Computed values

1. Ag1 Al2 Cu1 S4 in I-4, no. 82, temperature: 300: r2SCAN+rVV10 lattice thermal conductivity along c at 300 K by the Boltzmann equation in r2SCAN 1.89 W/(m K)